First-principles data

Task: estimate the r²SCAN result for CuAg3Cd2Ge2Te8 (space group C2).
Answer: enthalpy of mixing ΔH_mix from the I-42m end members Cu2CdGeTe4 and Ag2CdGeTe4 2.623 meV per atom